First-principles data

Al2Si2Sr3 in Immm was studied in r2SCAN, where its second-order elastic constant C11 equals 121 GPa, its second-order elastic constant C12 equals 16.8 GPa, its second-order elastic constant C13 equals 22.0 GPa, its second-order elastic constant C22 equals 78.6 GPa, its second-order elastic constant C23 equals 24.1 GPa and its second-order elastic constant C33 equals 93.5 GPa. Within r2SCAN, Ca3InSn3 in C2/m (remark: elastically unstable) is found to have a second-order elastic constant C46 of -17.3 GPa. Sr2Pd3Si5 in Ibam was studied in r2SCAN, where its second-order elastic constant C11 equals 168 GPa, its second-order elastic constant C12 equals 76.8 GPa, its second-order elastic constant C13 equals 68.5 GPa, its second-order elastic constant C22 equals 150 GPa, its second-order elastic constant C23 equals 82.4 GPa and its second-order elastic constant C33 equals 150 GPa. Within r2SCAN, CuGe2Ti in P4/nmm is found to have a second-order elastic constant C11 of 214 GPa, a second-order elastic constant C12 of 95.4 GPa, a second-order elastic constant C13 of 84.2 GPa, a second-order elastic constant C33 of 188 GPa, a second-order elastic constant C44 of 89.0 GPa and a second-order elastic constant C66 of 95.5 GPa.